DFT results

Q: What does PET-OMat-S (machine-learned potential) give for orthorhombic Ge2 Hg1 Se4 Sn1 (#65)?
A: The volume of the unit cell is 393.0 Å³ and the number of atoms in the cell is 16.

Q: What does r²SCAN+D4 give for orthorhombic Ge4 Li2 S9 (#44)?
A: The volume of the unit cell (Z = 2) is 654.3 Å³ and the volume per atom is 21.81 Å³.

Q: What does GGA-PBEsol give for orthorhombic ordered Mg0.4Zn0.6O (#44)?
A: The volume of the unit cell (20 atoms) is 237.1 Å³.

Q: What does GGA-PBEsol give for cubic Nb3 Pd1 (#223)?
A: The volume of the unit cell (8 atoms) is 135.3 Å³.

Q: What does r²SCAN+U give for rhombohedral Cd1 Mn1 O3 (#148)?
A: The volume of the unit cell (hexagonal axes) is 338.4 Å³ and the number of formula units Z is 6.

Task: estimate the r²SCAN result for D03 TaW3.
Answer: volume of the unit cell (Z = 4) 260.3 Å³

Q: What does GGA-PBE give for monoclinic ordered GaP0.25As0.5Sb0.25 (#8)?
A: The volume of the unit cell is 391.4 Å³ and the number of atoms in the cell is 16.

Task: estimate the PET-OMAD-S (machine-learned potential) result for hexagonal aurous iodide (#186).
Answer: volume of the unit cell (Z = 2) 129.5 Å³